Simulation summary

HfSiO4 (I41/amd), B on Si's site next to N on O's site by r2SCAN meta-GGA -> lowest energy found relative to the nearest-neighbour configuration for defects 3.3 Å apart in charge state -2 -0.25 eV, lowest energy found relative to the nearest-neighbour configuration for defects 3.53 Å apart in charge state -2 -0.33 eV, lowest energy found relative to the nearest-neighbour configuration for defects 3.99 Å apart in charge state -2 -0.38 eV, lowest energy found relative to the nearest-neighbour configuration for defects 4.34 Å apart in charge state -2 -0.37 eV